N12 predicts that a neutral Zn vacancy in MgZn4 [C2/m] (30-atom cell, Zn-rich) (remark: doubtful: it includes the strain energy of another functional's geometry) has an E_form of 0.6 eV.